DFT results

Crystal & Symmetry & System & Functional & Remark & Result \\
\hline
Sr$_2$OTe & P4/nmm & at 6 GPa & r2SCAN meta-GGA & - & calculated minimum direct band gap 2.109 eV \\
Rb2AgInI4 & P2/m & - & PET-MAD-S 1.6 (machine-learned potential) & without LO-TO splitting & highest-frequency Γ mode without LO–TO splitting 103 cm-1 \\
Y3IrIn3Ge2 & P-62m & - & r2SCAN meta-GGA & - & occupation n_5p per In atom 2.1; normalized first moment of the occupied In 5p projected density of states about E$_F$ -3.82 eV; occupation n_4s per Ge atom 1.3; normalized first moment of the occupied Ge 4s projected density of states about E$_F$ -9.22 eV; occupation n_4p per Ge atom 3.1; normalized first moment of the occupied Ge 4p projected density of states about E$_F$ -3.13 eV \\
AgScP2S6 & P-31c & - & r2SCAN and r2SCAN+rVV10 & - & frequency of the highest polar LO mode 599 cm-1 \\
cubic YB$_6$(111) grown on tetragonal NdOBr(001) & - & - & r2SCAN+rVV10 & this method failed a lab check: work of separation & work of interfacial separation 0.25 J/m² \\
BiNiO$_3$ & R3 & at 600 K & r2SCAN+U & - & median mean free path of heat carriers 31 nm; median group velocity of heat-carrying phonons 2.4 km/s; τ$_{median}$ of heat-conducting phonons 10 ps \\
CsH$_2$Te & Cmcm & - & r2SCAN+rVV10 & - & occupation n_5p per Cs atom 6.0; normalized first moment of the occupied Cs 5p projected density of states about E$_F$ -10.04 eV; occupation n_1s per H atom 1.0; normalized first moment of the occupied H 1s projected density of states about E$_F$ -8.66 eV; occupation n_5s per Te atom 1.9; normalized first moment of the occupied Te 5s projected density of states about E$_F$ -11.02 eV \\
Al$_2$S$_3$ & C2/m & - & r2SCAN meta-GGA & - & splitting of the top two valence bands 0.32 eV \\